crystal, space group, theory, result
Rb2GaVF6, "R-3m, No. 166", r2SCAN+U, energy above hull 118 meV/atom; density 3.94 g/cm³
CsAgZnI4, P21/m, r2SCAN+rVV10, energy above hull 27 meV/atom; cohesive energy 2.51 eV/atom; density 4.95 g/cm³; formation energy with spin-orbit coupling -0.860 eV/atom
Mn3Cr2Ti(PO4)6, "P1, No. 1", r2SCAN+U, energy above hull 89 meV/atom; density 3.46 g/cm³
LiMnNpO6, "P42nm, No. 102", r2SCAN, energy above hull 99 meV/atom; cohesive energy 5.23 eV/atom; density 6.68 g/cm³; formation energy with spin-orbit coupling -2.365 eV/atom
TiCrFeGa, "F-43m, No. 216", r2SCAN, energy above hull 58 meV/atom; cohesive energy 4.14 eV/atom; density 7.10 g/cm³
Cs2Ag2SnTe4, "Fmm2, No. 42", r2SCAN+rVV10, energy above hull 0.0 meV/atom; cohesive energy 3.01 eV/atom; density 5.77 g/cm³; formation energy with spin-orbit coupling -0.630 eV/atom
TlGdI4, "P-1, No. 2", r2SCAN+rVV10, energy above hull 20 meV/atom; cohesive energy 3.36 eV/atom; density 6.11 g/cm³; formation energy with spin-orbit coupling -1.242 eV/atom
BaIn2Br6, "R3, No. 146", r2SCAN+rVV10, energy above hull 21 meV/atom; cohesive energy 3.27 eV/atom; density 4.92 g/cm³
CsHgNbCl6, P312, r2SCAN+rVV10, energy above hull 124 meV/atom; cohesive energy 3.32 eV/atom; density 3.34 g/cm³; formation energy with spin-orbit coupling -1.518 eV/atom
Rb4CuPu3O12, P1, r2SCAN+U, energy above hull 79 meV/atom; density 6.73 g/cm³
Na6Ge2S7, "C2/c, No. 15", r2SCAN, energy above hull 0.0 meV/atom; cohesive energy 3.42 eV/atom; density 2.44 g/cm³
LiPuBr4, "P2/m, No. 10", r2SCAN+rVV10, energy above hull 51 meV/atom; cohesive energy 3.69 eV/atom; density 5.20 g/cm³; formation energy with spin-orbit coupling -1.798 eV/atom